With r2SCAN+D3(BJ)-ATM, we obtain for As2 Ga1 In1 (R3m, No. 160) a cell volume V (hexagonal axes, 24 atoms) of 607.6 Å³.
Calculations on cobalt carbodiimide (P63/mmc, No. 194) with r2SCAN meta-GGA yield a cell volume V of 81.36 Å³ and a number of atoms in the cell of 8.